Calculated properties

r2SCAN shifted to the HSE06 gap + SOC run on trigonal Li2PdI6 in P-31m, No. 162 finished: long-wavelength refractive index = 3.01, optical dielectric constant = 9.07, index of refraction at 589 nm = 2.68, long-wavelength birefringence = 0.328, Δn at 589 nm = 0.114, energy at which direct absorption first reaches 1 per micrometre = 0.89 eV